Computed values

At the r²SCAN+U+rVV10 level, beta-manganese(II) pyrovanadate in C2/m, monoclinic shows a unit cell volume (Z = 2) of 275.9 Å³.

At the DFT (PBE) level, TaNbSb2O10 in Pm shows a unit cell volume of 198.1 Å³, a number of formula units Z of 1 and a volume per atom of 14.15 Å³.

At the r²SCAN+rVV10 level, monoclinic Rb1 Se1 Tl1 in C2/m, monoclinic shows a unit cell volume of 411.8 Å³ and a number of atoms in the cell of 12.

At the r²SCAN+U level, CuIn2TiO6 in Pmmn shows a unit cell volume (Z = 2) of 235.2 Å³.

According to rev-vdW-DF2, monoclinic Bi4 S3 Sc4 Se8 Te1 in Pm, monoclinic has a unit cell volume (20 atoms) of 527.6 Å³.

According to HISS, tetragonal As1 Cs2 K2 Mg4 Sb3 in I4mm, tetragonal has a unit cell volume (24 atoms) of 803.7 Å³.

At the DFT (r2SCAN) level, hexagonal F6 In2 Si1 in P63mc, hexagonal shows a unit cell volume (Z = 2) of 287.1 Å³ and a volume per atom of 15.95 Å³.

According to r²SCAN+rVV10, HgBiSb in P21/m has a unit cell volume of 202.6 Å³ and a number of formula units Z of 2.